Calculated properties

LaGeBO5 (P31, #144); r²SCAN; field gradient Vzz (La): -17.2 ×10²¹ V/m²; field gradient's asymmetry (La): 0.31; quadrupole coupling size (La): 85.6 MHz; highest NQR line (La): 18.2 MHz; field gradient Vzz (Ge): -10.3 ×10²¹ V/m²; field gradient's asymmetry (Ge): 0.90